{"compound": "Ba₂PdCl₆", "space_group": "P2₁/c", "method": "r2SCAN+rVV10", "energy above the convex hull [meV per atom]": 13, "energy of cohesion [eV atom⁻¹]": 4.11, "theoretical density [g/cm³]": 3.94}
{"compound": "Rb₂La₂TiS₆", "space_group": "C2/m", "method": "r2SCAN+rVV10", "energy above the convex hull [meV per atom]": 106, "energy of cohesion [eV atom⁻¹]": 4.97, "theoretical density [g/cm³]": 3.52}
{"compound": "CaCrF₄", "space_group": "I4/mcm", "method": "r2SCAN+U", "hole effective density of states (Nv) at room temperature [cm^-3]": 1.8e+21, "energy separation to the next valence band of the same spin [eV]": 0.00}
{"compound": "AgZnInF6", "space_group": "P-31c", "method": "DFT-r2SCAN", "vib. free energy (50 K) [meV per atom]": 43, "vib. free energy (100 K) [meV per atom]": 39, "vib. free energy (200 K) [meV per atom]": 23, "vib. free energy (298 K) [meV per atom]": -4, "vib. free energy (600 K) [meV per atom]": -124, "vib. free energy (1000 K) [meV per atom]": -341}
{"compound": "BiCuZrS4", "space_group": "Imma", "system": "electrons", "method": "HSE06+SOC", "Seebeck coefficient S at room temperature and doping concentration 1e+18 cm⁻³ [uV/K]": -394, "Seebeck coefficient S at room temperature and doping concentration 1e+19 cm⁻³ [uV/K]": -207, "Seebeck coefficient S at room temperature and doping concentration 1e+20 cm⁻³ [uV/K]": -85, "Seebeck coefficient S at room temperature and doping concentration 1e+21 cm⁻³ [uV/K]": -22}
{"compound": "CaZrCo4P4", "space_group": "P4/mmm", "method": "DFT-r2SCAN", "shear modulus G [GPa]": 102, "modulus of elasticity [GPa]": 249, "Poisson ratio (ν)": 0.22, "theoretical density [g/cm³]": 6.14, "bulk modulus (K) [GPa]": 148, "universal elastic anisotropy (A_U)": 0.20}
{"compound": "ilmenite-type MnGeO₃", "method": "r2SCAN+U", "theoretical density [g/cm³]": 5.57, "formation energy ΔE_cp relative to the most competing phases [meV per atom]": -11, "measured": "MnGeO3 (orthopyroxene, Pbca): density 4.777 g/cm³ (calculated from lattice constants, X-ray diffraction)"}
{"compound": "Cu₂ZnSnSeS₃", "space_group": "P1", "system": "holes in the valence band", "method": "r2SCAN+SOC", "remark": "The undoped crystal's own electrons and holes change the coefficient by 10 μV/K or more up to 10¹⁹ per cm³ at 600 K and up to 10¹⁹ at 900 K, and the second set's often at heavier doping and lower temperature too. Those values, of which some even have their sign reversed, hang on the gap, and on giving electrons and holes the same relaxation time. r2SCAN usually makes a gap too narrow. HSE06 gives these bands a gap of 1.16 eV", "Seebeck coefficient S at room temperature and doping concentration 1e+18 cm⁻³ [uV/K]": 525, "Seebeck coefficient S at room temperature and doping concentration 1e+19 cm⁻³ [uV/K]": 334, "Seebeck coefficient S at room temperature and doping concentration 1e+20 cm⁻³ [uV/K]": 180, "Seebeck coefficient S at room temperature and doping concentration 1e+21 cm⁻³ [uV/K]": 72}
{"compound": "Y₆C₂OSe₃", "space_group": "C2/m", "method": "DFT-r2SCAN", "reflectivity at 450 nm [%]": 27, "reflectivity at 550 nm [%]": 28, "reflectivity at 633 nm [%]": 24, "reflectivity at 650 nm [%]": 22}
{"compound": "(011)-oriented Mn₃(BO₃)₂ surface", "space_group": "Pnnm", "system": "O-terminated, with MnO beneath, from the bulk band edges", "method": "r2SCAN+U", "surface IP [eV]": 5.17}
{"compound": "Ti3InN2", "space_group": "P63/mmc", "system": "neutral Ti vacancy (6-fold site), 48-atom cell", "method": "PBEsol+DMFT", "max. long-lived d moment (PM state) [μ_B]": 0.167, "largest instantaneous d-shell magnetic moment [μ_B]": 1.541}
{"compound": "Sc₂Ir₅GeB₂", "space_group": "P4/mbm", "method": "DFT-r2SCAN", "Ge quadrupolar coupling constant C_Q (absolute value) [MHz]": 22.7, "maximum germanium nuclear quadrupole resonance (NQR) frequency [MHz]": 3.78, "principal component of the electric field gradient at the boron site [×10²¹ V/m²]": -0.42, "electric field gradient asymmetry η at the boron nucleus": 0.47, "B quadrupolar coupling constant C_Q (absolute value) [MHz]": 0.413, "maximum boron nuclear quadrupole resonance (NQR) frequency [MHz]": 0.214}
{"compound": "polar orthorhombic ZrO₂", "system": "La_Zr", "method": "r2SCAN with HSE06 band edges", "(-/0) acceptor level above the valence band [eV]": 0.87, "(-/0) acceptor level below the conduction band [eV]": 4.62}
{"compound": "Ba₃Cu₂P₄", "space_group": "C2/m", "method": "DFT-r2SCAN", "imaginary part of the interband dielectric function at 0.5 eV": 29, "imaginary part of the interband dielectric function at 0.75 eV": 15, "imaginary part of the interband dielectric function at 1 eV": 7.3, "imaginary part of the interband dielectric function at 1.25 eV": 8.7, "imaginary part of the interband dielectric function at 1.5 eV": 8.1, "imaginary part of the interband dielectric function at 2 eV": 8.6}
{"compound": "Ga₃Al₄P₆As", "space_group": "R3m", "method": "GW (G₀W₀@r2SCAN)", "calculated min. direct gap [eV]": 2.632}
{"compound": "InGa₃Se₃S", "space_group": "Pm", "method": "GW (G₀W₀@PBEsol)", "calculated min. direct gap [eV]": 1.724}
{"compound": "Mg2Rh5SnSi2", "space_group": "P4/mbm", "method": "DFT-r2SCAN", "Rh 4d orbital occupancy per atom": 8.6, "occupied Rh 4d band center relative to the Fermi level [eV]": -2.89, "Sn 5s orbital occupancy per atom": 1.3, "occupied Sn 5s band center relative to the Fermi level [eV]": -8.46, "Sn 5p orbital occupancy per atom": 2.7, "occupied Sn 5p band center relative to the Fermi level [eV]": -3.91}
{"compound": "1T'-TaTe₂", "space_group": "C2/m", "method": "r2SCAN+rVV10", "reflectivity at 450 nm [%]": 36, "reflectivity at 550 nm [%]": 39, "reflectivity at 633 nm [%]": 42, "reflectivity at 650 nm [%]": 41}
{"compound": "1:2 ordered perovskite Ba₃CoNb₂O₉", "system": "T = 300 K", "method": "r2SCAN+U", "lattice thermal conductivity κ_L of an individual 100 nm crystallite along the a axis [W m-1 K-1]": 3.7, "intragranular κ_lat along the b axis (grain size 100 nm) [W m-1 K-1]": 3.7, "lattice contribution to the thermal conductivity along c within one grain of size 100 nm [W m-1 K-1]": 3.0}
{"compound": "Ti₄Pt₂O", "space_group": "Fd-3m", "method": "DFT-r2SCAN", "atomic volume [Å³ per atom]": 14.3}
{"compound": "MgPb₅Se₆", "space_group": "R32", "method": "LAK", "atomic volume [Å³ per atom]": 35.7}
{"compound": "CaPd4In2", "system": "(100) film, about 12 Å thick (on the ordered crystal's own axes), with Mg for the outermost Ca", "method": "DFT-HSE06", "calculated bandgap energy [eV]": 0.00}
{"compound": "AgAl₃Bi₂Se₂", "space_group": "P-4m2", "method": "PET-OMat-S (machine-learned potential)", "remark": "without LO-TO splitting", "highest phonon wavenumber at q = 0 (without LO–TO splitting) [1/cm]": 315}
{"compound": "BaZnO₂", "space_group": "P3₁21", "method": "DFT-r2SCAN", "strongest IR peak position [1/cm]": 261, "integrated intensity of the strongest infrared absorption band [km/mol]": 627, "total integrated IR intensity [km/mol]": 2298, "highest polar longitudinal optical phonon frequency [1/cm]": 630}
{"compound": "wolframite InTaO₄", "system": "temperature: 300, grain: 20, mass of: Ta, mass: 114.8", "method": "Boltzmann equation in r2SCAN, with Ta's mass set to 114.8", "share of κ_lat due to interband phonon tunnelling at room temperature (r2SCAN, Boltzmann equation, mass substitution on one element) [%]": 2.78, "four-phonon contribution to the total scattering rate of heat-carrying phonons at room temperature with one element's mass modified (BTE, r2SCAN) [%]": 3.6, "phonon mean free path at 50% cumulative lattice thermal conductivity at room temperature (BTE, r2SCAN, one element's mass changed) [nm]": 47.7, "lattice thermal conductivity along the a axis at room temperature from the Boltzmann transport equation in r2SCAN with the atomic mass of one element changed [W m-1 K-1]": 12.81, "κ_L along b at room temperature (r2SCAN, phonon BTE, modified mass for one element) [W m-1 K-1]": 9.29, "phonon thermal conductivity in the c direction at room temperature from the BTE with r2SCAN force constants and one element assigned a different mass [W m-1 K-1]": 15.59}
{"compound": "Y₄Hf₃O₁₂", "space_group": "P-1", "system": "holes in the valence band", "method": "HSE06+SOC", "remark": "The holes are so heavy that they may hop rather than move in bands, which the calculation assumes", "Seebeck coefficient S at room temperature and doping concentration 1e+18 cm⁻³ [uV/K]": 742, "Seebeck coefficient S at room temperature and doping concentration 1e+19 cm⁻³ [uV/K]": 543, "Seebeck coefficient S at room temperature and doping concentration 1e+20 cm⁻³ [uV/K]": 346, "Seebeck coefficient S at room temperature and doping concentration 1e+21 cm⁻³ [uV/K]": 155}
{"compound": "TlSnGaF₆", "space_group": "P3", "method": "rVV10", "lowest q = 0 optical phonon frequency ν_opt (minus sign if imaginary) [1/cm]": 54.30}
{"compound": "Sr₂ZnTeO₆", "space_group": "C2/m", "system": "holes in the valence band", "method": "HSE06+SOC", "Seebeck coefficient S at room temperature and doping concentration 1e+18 cm⁻³ [uV/K]": 711, "Seebeck coefficient S at room temperature and doping concentration 1e+19 cm⁻³ [uV/K]": 513, "Seebeck coefficient S at room temperature and doping concentration 1e+20 cm⁻³ [uV/K]": 317, "Seebeck coefficient S at room temperature and doping concentration 1e+21 cm⁻³ [uV/K]": 137}
{"compound": "Y₄Ge₃Si", "space_group": "Pmm2", "method": "DFT-r2SCAN", "wavelength of the reflectance dip [nm]": 630, "reflectance at the local minimum of the reflection spectrum [%]": 40}
{"compound": "TlBS₃", "space_group": "P2₁/c", "method": "r2SCAN+SOC", "intrinsic Seebeck coefficient at 900 K with DOS scattering [uV/K]": -388}
{"compound": "Sr2Cr(CO3)F5", "space_group": "P21/c", "method": "r2SCAN+U", "closest C–O contact distance [Å]": 1.28, "closest Cr–F contact distance [Å]": 1.89, "closest Sr–F contact distance [Å]": 2.43}
{"compound": "RaBrCl", "space_group": "Pnma", "method": "r2SCAN+rVV10", "electron density-of-states effective mass [mₑ]": 0.60, "effective DOS N_c (T = 300 K) [cm^-3]": 1.2e+19, "energy of the next conduction band above the lowest one [eV]": 0.08, "hole effective mass [mₑ]": 1.9, "density of states effective mass of holes [mₑ]": 2.0, "hole effective density of states (Nv) at room temperature [cm^-3]": 7.3e+19}